Calculated properties

cubic Zr3Al (space group Pm-3n) by r2SCAN (remark: the magnetic order is undecided) => M_tot 0.38 μB per formula unit
hexagonal CaTa4O11 (space group P6_322) by r2SCAN => magnetic moment per formula unit 0.00 μB
C1b MnPtSb by vdW-DF-cx => net moment per formula unit 4.02 μB
tetragonal LiAuGa2Te4 (space group I-4) by r2SCAN+rVV10 => net moment per formula unit 0.00 μB
Zn2SiF6 (space group Pa-3) by HSE06 => total magnetic moment 0.00 μB per formula unit
Mn3Co6Ga2Ge (space group P-3m1) by PBE (remark: doubtful; another spin order may be lower) => magnetic moment per formula unit 13.15 μB
type-I clathrate Ba4Ni3Ge20 by r2SCAN => total magnetic moment 0.00 μB/formula unit
orthorhombic LiGd5 (space group Pmma) by r2SCAN (remark: the magnetic order is undecided) => total spin moment 0.00 μB/formula unit
monoclinic Fe4Pt2Pd3 (space group C2/m) by HSE06 => magnetic moment per formula unit 14.84 μB
tetragonal LiMn2AsTe (space group P4/nmm) by r2SCAN+rVV10 => magnetic moment 0.00 μB per formula unit
trigonal LiScSeS (space group P3m1) by r2SCAN => total spin moment 0.00 μB/formula unit
hexagonal Sc2MnRu3 (space group P6_3/mmc) by r2SCAN => total spin moment 0.00 μB per formula unit